* NH4Na2I3 (Imm2): DFT (r2SCAN) E_form -0.85 eV atom⁻¹
* PtCoO2 (R-3m): DFT (PBEsol) volume per atom 10.1 Å^3/atom
* Ba2MnBi2 (Ibam): DFT (r2SCAN) volume per atom 38.6 Å^3/atom
* Be2HfF8 (I-4), temperature: 300: Boltzmann equation in r2SCAN r2SCAN direction-averaged lattice thermal conductivity κ_L at 300 K 7.7 W/(m K), lowest directional κ_L at 300 K (r2SCAN, phonon BTE) 6.58 W/(m K), max-to-min anisotropy ratio of the phonon thermal conductivity at 300 K from r²SCAN BTE calculations 1.26, mean fractional phonon linewidth at T = 300 K from r²SCAN Boltzmann transport calculations 1.8 %, off-diagonal share of the lattice thermal conductivity at 300 K from r2SCAN Boltzmann transport 4 %
* indium sulfide iodide (Pmmn): r2SCAN+rVV10 calculated bandgap 1.73 eV
* omeiite (OsAs2): PET-OMAD-S (machine-learned potential) bulk modulus B_0 161 GPa
* La2CrRuO6 (P21/c): a test of r2SCAN's magnetic order (no splitting calculated) HSE06 mean altermagnetic band splitting 0.000 eV
* ordered Ga0.5Al0.5N (P3m1): DFT (PBEsol) conduction-band effective mass 0.24 m_e
* rubidium iodate (R3m): DFT (r2SCAN) crystallographic density D_x 4.62 g/cm^3, E_hull (compound itself excluded from the hull) -115 meV atom⁻¹, atomization energy per atom 3.11 eV atom⁻¹; vs experiment: density 4.56 g/cm³
* HoAu4 (I4/m): DFT (r2SCAN) mean screening shift of the Au 4f7/2 core level 0.07 eV
* K2FeSbSe4 (P-1): r2SCAN+rVV10 volume per atom 29.6 Å^3/atom
* Mn3CrO8 (P1): r2SCAN+U crystallographic density D_x 4.19 g/cm^3, E_hull (compound itself excluded from the hull) 34 meV atom⁻¹